First-principles data

formula, space group, system, functional, result
PbPdLi2, No. 216, -, DFT-r2SCAN, density ρ 8.02 g/cm^3; cohesive energy 2.98 eV atom⁻¹; density of states at the Fermi level 0.33 per eV per atom
La3O2NSe, No. 160, temperature: 300, DFT-r2SCAN, "maximum directional lattice thermal conductivity at 300 K from the Boltzmann transport equation with r2SCAN 6.09 W/mK; smallest eigenvalue of the κL tensor at 300 K (r2SCAN-BTE) 4.78 W/mK; lattice thermal conductivity anisotropy ratio κ_max/κ_min at 300 K (BTE, r2SCAN) 1.27; κL (avg., isotopically pure, 300 K, r2SCAN-BTE) 5.69 W/mK; average relative linewidth ⟨Γ/ω⟩ at 300 K from the r2SCAN phonon Boltzmann equation 2.5 %; Wigner coherence term as a fraction of the total lattice thermal conductivity at 300 K (r2SCAN, Boltzmann transport) 3 %"
fcc VH2, -, -, PET-OMAD-S (machine-learned potential), bulk modulus K 167 GPa
Re3S2Br5, No. 82, -, DFT-PBE, calculated minimum direct energy gap 1.82 eV